Computed values

V₄GeSiN₂ [P6̄m2] | r2SCAN | ε2^inter(3 eV) 11 | ε2^inter(5 eV) 12
Na2AgAuSe2 [C2/m] | r2SCAN, of the electrons alone, at long wavelengths | index of refraction (n) 2.196 | optical birefringence 0.543
Li₂Mg₂(SO₄)₃ [Pbcn], Al_Mg, at the chemical potential limit most favorable to the defect | r2SCAN with HSE06 band edges | charge-state +1 formation energy (EF at the VB maximum) -2.20 eV | charge-state 0 formation energy (EF at the VB maximum) 3.81 eV | charge-state -1 formation energy (EF at the VB maximum) 7.83 eV
NbMoCr₂N₂ [P4mm], -1% isotropic strain within the (001) plane | r2SCAN | unit-cell edge length a 2.953 angstrom | unit-cell edge length c 7.346 angstrom | calculated density 8.320 g/cm³ | average nearest-neighbor distance 2.060 angstrom | shortest N–neighbor distance in the first coordination shell 1.988 angstrom | maximum first-shell N–neighbour separation r_max 2.329 angstrom
Bi₂(SeO₃)₃ [P2₁/c], Biᵢ | r2SCAN with HSE06 band edges (remark: further charges may be stable) | 0–0 transition energy for electron capture starting from charge state 0 2.41 eV | relaxation energy for electron capture in charge state 0 1.55 eV | peak emission energy Eem for electron capture at charge 0 (if radiative) 0.86 eV | emission linewidth at 300 K for electron capture by the 0 charge state 0.69 eV
LaSbS2Br2 [P21/c], Te on Sb's site, site 4e at 0.23 0.05 0.96, in the growth that favours it most | r2SCAN+rVV10 with HSE06 band edges | charge-state +1 formation energy (EF at the VB maximum) -0.44 eV | charge-state 0 formation energy (EF at the VB maximum) 1.09 eV | charge-state -1 formation energy (EF at the VB maximum) 2.84 eV
LaAu₂(SO₄)₄ [C2/m], calculated at 600 K | r2SCAN | median mean free path of heat carriers 7.7 nm | median vg (heat carriers) 2.2 km s⁻¹ | median heat-carrier lifetime 3.5 ps
Y₃NbO₇ [P1̄], p-type carriers | r2SCAN + SOC | Seebeck coefficient S at T = 900 K and doping concentration 1e+18 cm⁻³ 829 uV/K | Seebeck coefficient S at T = 900 K and doping concentration 1e+19 cm⁻³ 631 uV/K | Seebeck coefficient S at T = 900 K and doping concentration 1e+20 cm⁻³ 432 uV/K | Seebeck coefficient S at T = 900 K and doping concentration 1e+21 cm⁻³ 237 uV/K
In₃PO₄ [P6₃], C_O, 2b position, (x, y, z) = (1/3, 2/3, 0.19), growth chemical potentials giving the defect its lowest E_form | r2SCAN with HSE06 band edges (remark: further charges may be stable) | ΔHf (EF = E_VBM + Eg/2) 2.40 eV
In2GeS [I-42d] | r2SCAN with spin-orbit coupling | valley splitting energy at the top of the valence band with the r2SCAN meta-GGA 0.000 meV
Hg₂CrPaO₆ [R3̄] | r2SCAN+U | magnetic moment per atom 0.00 μ_B/atom
Ti₂W₅ [C2/m] | HSE06 | calculated band gap Eg 0.00 eV
BaCrTe3 [Pbcm] | r2SCAN+rVV10 | m(Cr) 3.40 μB
La2Cu3GaSn4 [P-4m2] | r2SCAN | ħω_p 2.96 eV | Fermi velocity vF (rms) 5.49 ×10⁵ m/s | ρλ 35.7 ×10⁻¹⁶ Ω m² | lowest free-carrier plasma energy 1.54 eV | maximum Drude plasma frequency 3.46 eV | ρλ product along the best axis 27.7 ×10⁻¹⁶ Ω m²
CaScTaIr2 [I-4m2] | HISS | volume per atom 20.8 Å³ per atom
amorphous Sn53Zn39In8 oxide | r2SCAN with HSE06's shift (remark: a learned potential made the glass) | index of refraction at 633 nm 2.099
AuSnGeAs [R3m] | r2SCAN+rVV10 | bare conduction-electron plasma energy Ep 4.87 eV | lowest principal unscreened plasma frequency 4.50 eV | ħω of the lowest plasmon 13.13 eV | solar energy absorption of an opaque layer 49 % | visible light transmittance of a 10 nm film 30 % | spectral width of the indefinite-permittivity range 0.00 eV
NbVO5 [Ama2] | r2SCAN | volume per atom 20.3 Å³ per atom
Cs2Pd3S4 [Fmmm], electrons | HSE06 + SOC | Seebeck coefficient S at T = 600 K and doping concentration 1e+18 cm⁻³ -735 uV/K | Seebeck coefficient S at T = 600 K and doping concentration 1e+19 cm⁻³ -537 uV/K | Seebeck coefficient S at T = 600 K and doping concentration 1e+20 cm⁻³ -340 uV/K | Seebeck coefficient S at T = 600 K and doping concentration 1e+21 cm⁻³ -147 uV/K
Nb₃Te₂Se₄ [P3m1] | r2SCAN+rVV10 | maximum local spin magnetic moment μ_spin within a sphere 0.55 μB
film of CaZn₂P₂(0001) (P3̄m1) on ZrSiO₄(100) (I4₁/amd) | r2SCAN+rVV10 | work of separation (WoS) 0.61 J m⁻² | minimum interfacial distance 2.04 angstrom | potential step due to the interface dipole 0.10 eV
ZrGe2 [P6222] | r2SCAN | calculated density 7.243 g/cm³ | average nearest-neighbor distance 2.785 angstrom | unit-cell edge length a 5.147 angstrom | unit-cell edge length c 7.089 angstrom | average of the 10 shortest interatomic distances from the Zr site 2.902 angstrom
ZrS₂ [P6₃mc], Hᵢ, at the chemical potential limit most favorable to the defect | r2SCAN+rVV10 with HSE06 band edges (remark: further charges may be stable) | charge-state +1 formation energy (EF at the VB maximum) -0.15 eV | charge-state -1 formation energy (EF at the VB maximum) 3.24 eV
Ag2HgPdCl6 [P-1] | r2SCAN+rVV10 | formation enthalpy -0.70 eV atom⁻¹
CsNaSe [P4/nmm], Seᵢ (q = 0), pure-element reservoirs, 24-atom supercell | vdW-DF-cx (remark: doubtful: it includes the strain energy of another functional's geometry) | defect formation enthalpy ΔHf 0.60 eV
Gd₇YO₁₂ [I2₁2₁2₁], V_Y (q = 0), yttrium chemical potential at its upper limit | r2SCAN | defect formation energy without geometry optimisation 15.58 eV | change in total magnetic moment -1 μB
C₄H₁₀N₂O₁₀Zn [C2/c] | r2SCAN+rVV10 | square root of the per-axis mean-square displacement (MSD) of N at 298 K 0.151 angstrom | square root of the per-axis mean-square displacement (MSD) of H at 298 K 0.194 angstrom | square root of the per-axis mean-square displacement (MSD) of Zn at 298 K 0.135 angstrom | square root of the per-axis mean-square displacement (MSD) of C at 298 K 0.143 angstrom | square root of the per-axis mean-square displacement (MSD) of O at 298 K 0.175 angstrom
Li₆Zr₆HCl₁₈ [P1] | HSE06 | calculated direct band gap 1.06 eV
AuSb [P63/mmc] | r2SCAN | calculated band gap Eg 0.00 eV
V₃Ta₅ [P4/mmm] | HSE06 | DOS within ~0.2 eV of EF 1.254 states/eV per atom
Cu₈As [I4/mmm], (100) face, slab thickness = 7.7 Å | MACE-MPA-0 (machine-learned potential) | surface energy 1.36 J m⁻²
Pd6Ga2P [P-62m] | r2SCAN | bulk modulus B 173 GPa